At the derived from G0W0 with the Bethe-Salpeter equation (from r2SCAN) and from G0W0@r2SCAN level, GaSI (Pca2_1) shows a ratio of the lowest singlet exciton's binding energy to G0W0's least direct gap of 8.1 %.